DFT results

Within r2SCAN+rVV10, Rb3SmTm2Te6 [C2/m, #12] is found to have an electron density of states mass of 1.3 m_e, an effective density of conduction states at 300 K of 3.9e+19 per cm³, a distance to the next conduction band of 0.22 eV, a hole mass of 0.52 m_e, a hole density of states mass of 1.0 m_e and an effective density of valence states at 300 K of 2.6e+19 per cm³.